With DFT-HSE06, we obtain for HgF2 (mercuric fluoride) (Fm-3m) a theoretical VBM–CBM gap of 2.87 eV. With r2SCAN+rVV10, we obtain for LiGe10MoTe8Se4 (P3m1) a theoretical VBM–CBM gap of 0.43 eV. With DFT-HSE06, we obtain for Zn2PtO4 (Cmm2) a theoretical VBM–CBM gap of 2.62 eV. With r2SCAN+rVV10, we obtain for La3GeBi (Cmcm) a theoretical VBM–CBM gap of 0.00 eV. Calculations on the (100) facet of BaZnO2 (barium zincate) (Pnma) (9.0 Å thin film) with HISS+SOC yield a theoretical VBM–CBM gap of 2.81 eV. In experiments on Ba4Ge3S9Cl2 (P63), the band gap is 2.91 eV (hexagonal). Calculations on Ba4Ge3S9Cl2 (P63) (geometry from r2SCAN plus rVV10 nonlocal correlation) with G0W0 from r2SCAN yield a theoretical VBM–CBM gap of 4.48 eV. With DFT-HSE06, we obtain for Cs2WO2Cl4 (Imm2) a theoretical VBM–CBM gap of 4.17 eV. With DFT-r2SCAN, we obtain for ordered Cs1.5Rb0.5PdTe2 (C2) (pressurized to 4 GPa) a theoretical VBM–CBM gap of 0.89 eV.